Within MS-B86bl, CaIr2O6 [P-31m] (remark: other calculations of this phase find no net moment) is found to have a total magnetic moment of 2.05 μB per formula unit.